{"compound": "(20-1)-oriented PdS3Si surface", "space_group": "C2/m, monoclinic", "system": "S-terminated, with Pd beneath", "method": "r²SCAN+rVV10", "mean of the two principal surface stresses (tension positive) [N/m]": 0.0}
{"compound": "BBa2S6", "space_group": "P21/c, monoclinic", "method": "r²SCAN+rVV10", "elastic stiffness C11 [GPa]": 52.9, "elastic stiffness C12 [GPa]": 19.8, "elastic stiffness C13 [GPa]": 18.1, "elastic stiffness C22 [GPa]": 59.3, "elastic stiffness C23 [GPa]": 22.0, "elastic stiffness C33 [GPa]": 55.7}
{"compound": "Ge0.75Cd0.25Se", "space_group": "Pnma, orthorhombic", "system": "configurationally random alloy", "method": "r²SCAN+rVV10", "remark": "The cell didn't keep the structure that is given, since its atoms moved up to 2.6 Å from their sites and it was strained by 11%, so its values are those of a distorted form", "mean atomic volume [A^3/atom]": 25}
{"compound": "CoRh2Ir", "space_group": "I-4m2", "method": "hybrid DFT (HSE06)", "calculated bandgap energy [eV]": 0.0}
{"compound": "GeRhSiY2", "space_group": "C2/m, monoclinic", "method": "DFT (r2SCAN)", "mean Y Bader volume [Å3]": 16.2, "mean Rh Bader volume [Å3]": 21.8, "mean Ge Bader volume [Å3]": 28.2, "mean Si Bader volume [Å3]": 17.7}
{"compound": "SrRuTeO6", "space_group": "P312", "method": "DFT (r2SCAN)", "CBM effective mass [mₑ]": 25.00}
{"compound": "zinc blende CdSe", "space_group": "F-43m, cubic", "method": "PBEsol on HSE06 bands + SOC", "direction-averaged μe at room temperature [cm² V⁻¹ s⁻¹]": 753.0, "mean mobility of electrons parallel to the strained plane at room temperature [cm² V⁻¹ s⁻¹]": 753.0, "electron mobility perpendicular to the strained plane at room temperature [cm² V⁻¹ s⁻¹]": 753.0, "directionally averaged hole mobility at room temperature [cm² V⁻¹ s⁻¹]": 47.61, "⟨μh⟩ in the strained plane (300 K) [cm² V⁻¹ s⁻¹]": 47.61, "μh (300 K, perpendicular to the strained plane) [cm² V⁻¹ s⁻¹]": 47.61, "experiment": "electron mobility = 500 cm²/(V s) (β, single crystal, 300 K, largest measured, nearly pure), hole mobility = 10 cm²/(V s) (zincblende, intrinsic)"}
{"compound": "BaF6Pb", "space_group": "R-3, rhombohedral", "method": "hybrid DFT (HSE06)", "calculated minimum direct band gap [eV]": 5.51}
{"compound": "ScMgZnSn", "space_group": "Pmmm", "method": "DFT (r2SCAN)", "DOS(EF) (with SOC) [per eV per atom]": 0.31}
{"compound": "Zr65N35 glass", "method": "DFT (r2SCAN)", "remark": "a learned potential made the glass; some cells are partly ordered; not converged", "Seebeck coefficient α (T = 300 K) [μV/K]": -0.8}
{"compound": "Ag3S8TiY3", "space_group": "R-3m, rhombohedral", "system": "p-type conduction", "method": "HSE06 + SOC", "maximum power factor divided by relaxation time at room temperature [×10¹⁰ W/(m K² s)]": 23, "maximum power factor divided by relaxation time at 600 K [×10¹⁰ W/(m K² s)]": 47, "maximum power factor divided by relaxation time at 900 K [×10¹⁰ W/(m K² s)]": 77}
{"compound": "CaMnO7P2", "space_group": "P-1, triclinic", "method": "hybrid DFT (HSE06)", "calculated minimum direct band gap [eV]": 5.80}